Calculations on Al$_{2}$H$_{3}$O$_{12}$P$_{3}$ (P1) with r²SCAN yield a cell volume V (20 atoms) of 261.4 Å³.
Calculations on A15 Nb3Ga (Pm-3n) with GGA-PBEsol yield a volume of the conventional unit cell (8 atoms) of 134.3 Å³ and a volume per atom of 16.79 Å³.
Calculations on PtSeS (P21/c) with MACE-MPA-0 (machine-learned potential) (remark: doubtful: it relaxed to a cell whose proportions differ from the given one's by over 8%) yield a unit cell volume of 304.3 Å³ and a number of atoms in the cell of 12.
Calculations on Ta2WCu (Fm-3m) with MS2 yield a unit cell volume (Z = 4) of 251.9 Å³ and a volume per atom of 15.74 Å³.
Calculations on TiCr5 (C2/m) with PET-OMat-S (machine-learned potential) yield a unit cell volume (12 atoms) of 146.1 Å³.
With GGA-PBEsol, we obtain for AsFK$_{4}$ (R-3m) a cell volume (hexagonal axes, Z = 3) of 537.0 Å³.
With MACE-MPA-0 (machine-learned potential), we obtain for AsNi$_{2}$P (Amm2) a cell volume V of 108.6 Å³, a number of formula units Z of 2 and a volume per atom of 13.58 Å³.
Calculations on ZrTa3Si4 (Pm) with GGA-PBEsol yield a volume of the conventional unit cell of 124.3 Å³ and a number of atoms in the cell of 8.
Calculations on PuBr3-type Br$_{3}$Nd with rVV10 yield a volume of the conventional unit cell (Z = 4) of 482.0 Å³.
With MACE-MPA-0 (machine-learned potential), we obtain for AuV (P2$_{1}$/m) (remark: doubtful) a unit cell volume of 62.98 Å³ and a number of formula units Z of 2.
Calculations on sulvanite-type Cu$_{3}$S$_{4}$Ta with r2SCANh yield a conventional cell volume (Z = 1) of 167.2 Å³.
Calculations on Ir2CuBe3 (P-3m1) with r²SCAN yield a unit cell volume (Z = 1) of 62.16 Å³.
Calculations on Ba4CoCuO6 (C2/m) with PET-OMat-S (machine-learned potential) yield a unit cell volume (24 atoms) of 436.0 Å³.
With r²SCAN, we obtain for Ru$_{2}$VY (P4/mmm) a unit cell volume of 65.40 Å³ and a number of formula units Z of 1.
With r²SCAN, we obtain for Mn$_{4}$N$_{3}$ (R-3m) a cell volume V (hexagonal axes, 21 atoms) of 211.7 Å³ and a volume per atom of 10.08 Å³.
With LDA, we obtain for CdSSeZn (P3m1) a volume of the conventional unit cell of 91.51 Å³ and a number of atoms in the cell of 4.
Calculations on Al$_{2}$As$_{3}$Ga (I-4m2) with GGA-PBEsol yield a unit-cell volume (Z = 2) of 274.4 Å³.
With GGA-PBEsol, we obtain for CN$_{2}$VW$_{2}$ (P-6m2) a volume of the unit cell of 57.66 Å³, a number of atoms in the cell of 6 and a volume per atom of 9.610 Å³.
Calculations on AsCa$_{3}$Na$_{3}$Sb$_{2}$ (P-62m) with r²SCAN yield a unit cell volume of 246.5 Å³ and a number of atoms in the cell of 9.
Calculations on CuFeI$_{4}$ (I-4) with r2SCAN+U yield a unit-cell volume of 449.3 Å³ and a number of atoms in the cell of 12.
Calculations on rock-salt TaC (Fm-3m) with GGA-PBEsol yield a conventional cell volume of 87.75 Å³, a number of formula units Z of 4 and a volume per atom of 10.97 Å³.
With PET-MAD-S 1.6+D3(BJ) (machine-learned potential), we obtain for OZn (P6$_{3}$/mmc) a cell volume (Z = 2) of 53.28 Å³.
With r²SCAN, we obtain for PtS (P4$_{2}$/m) a unit-cell volume (Z = 8) of 275.2 Å³.
Calculations on GaB4As4Sb (Imm2) with GGA-PBEsol yield a cell volume V of 320.3 Å³ and a number of atoms in the cell of 20.